DFT results

Calculations on SnPb4S2Te3 [Cm] with DFT (PBEsol) yield a unit-cell volume of 592.7 Å³, a number of atoms in the cell of 20 and a volume per atom of 29.64 Å³.
Calculations on GaO(OH) [Cmc2_1] with r2SCAN meta-GGA yield a unit-cell volume of 141.6 Å³ and a number of atoms in the cell of 16.
Calculations on Ca2VO3 [P-3m1] with DFT (PBEsol) (remark: not the ground state) yield a unit-cell volume of 71.52 Å³, a number of atoms in the cell of 6 and a volume per atom of 11.92 Å³.
With PET-MAD-S 1.6 (machine-learned potential), we obtain for Ti2In2N [R-3m] a unit-cell volume (hexagonal axes) of 246.6 Å³ and a number of formula units Z of 3.
Calculations on Si3Ge2Sn [Cm] with DFT (PBEsol) yield a unit-cell volume (12 atoms) of 275.7 Å³ and a volume per atom of 22.97 Å³.
Calculations on full-Heusler Mn2TiSi with r2SCAN meta-GGA yield a unit-cell volume of 190.1 Å³ and a number of atoms in the cell of 16.
With HSE06 hybrid DFT, we obtain for CsYS2 [R-3m] a unit-cell volume (hexagonal axes) of 348.1 Å³ and a number of atoms in the cell of 12.
With DFT-LDA, we obtain for Mo4S5TeSe2 [Pm] a unit-cell volume of 222.5 Å³, a number of formula units Z of 1 and a volume per atom of 18.54 Å³.
Calculations on W24N47Br [P1] with r2SCAN meta-GGA yield a unit-cell volume of 1457 Å³ and a number of atoms in the cell of 72.
With optB88-vdW, we obtain for Sc2SnSe4 [C2/m] a unit-cell volume (14 atoms) of 379.3 Å³.
With r2SCAN meta-GGA, we obtain for Ca4La2AlInO2 [I4/mmm] a unit-cell volume of 478.8 Å³ and a number of atoms in the cell of 20.
With r2SCAN meta-GGA, we obtain for LiCo2 [Fd-3m] a unit-cell volume (Z = 8) of 300.7 Å³ and a volume per atom of 12.53 Å³.
Calculations on Rb4SeTe [R-3m] with DFT-LDA yield a unit-cell volume (hexagonal axes) of 776.5 Å³ and a number of formula units Z of 3.
Calculations on CdRuNiPb [F-43m] with DFT (PBEsol) yield a unit-cell volume of 259.4 Å³, a number of formula units Z of 4 and a volume per atom of 16.22 Å³.
With DFT-LDA, we obtain for Ga2AlSb3 [P3m1] a unit-cell volume (6 atoms) of 167.9 Å³ and a volume per atom of 27.98 Å³.
Calculations on ordered Hf0.5Zr0.5O2 [C2/m] with SevenNet-l3i5 (machine-learned potential) yield a unit-cell volume (24 atoms) of 348.3 Å³.
With r2SCAN meta-GGA, we obtain for MgAgScTe3 [Cm] a unit-cell volume (Z = 2) of 408.6 Å³.
With r2SCAN+rVV10, we obtain for Pb2AsS [R-3m] a unit-cell volume (hexagonal axes, Z = 3) of 310.8 Å³.
With PET-OMat-S (machine-learned potential), we obtain for Sc7Ge2Te2 [Imm2] a unit-cell volume (22 atoms) of 497.3 Å³ and a volume per atom of 22.60 Å³.
With PET-OMat-S (machine-learned potential), we obtain for TaVO4 [P-42_1m] a unit-cell volume (Z = 2) of 138.3 Å³.
With r2SCAN meta-GGA, we obtain for Co3Ni2 [R-3m] a unit-cell volume (hexagonal axes) of 159.3 Å³ and a number of formula units Z of 3.
With optPBE-vdW, we obtain for BaLuAuTe3 [Cmcm] a unit-cell volume of 771.3 Å³, a number of formula units Z of 4 and a volume per atom of 32.14 Å³.
With r2SCAN+rVV10, we obtain for K6AuTlSe3 [P63mc] a unit-cell volume of 735.7 Å³, a number of atoms in the cell of 22 and a volume per atom of 33.44 Å³.
Calculations on NbVC2 [R-3m] with r2SCAN meta-GGA yield a unit-cell volume (hexagonal axes) of 121.3 Å³ and a number of atoms in the cell of 12.